DFT results

Calculations on Bi3SbSTe5 (R3m) with r2SCAN+D3(BJ) yield a calculated VBM–CBM gap of 0.6 eV.
Calculations on SrMgAg2Ga2 (P-3m1) with PET-OMAD-S (machine-learned potential) yield a lowest ω_opt(Γ) (< 0 if imaginary) of 62.18 cm⁻¹.